DFT results

- LuBi(BO3)2 [R-3]: r2SCAN+rVV10 magnetic moment per formula unit 0.00 μB
- Ca₇CrN₆ [Pbcn, #60]: r2SCAN magnetic moment per formula unit 0.00 μB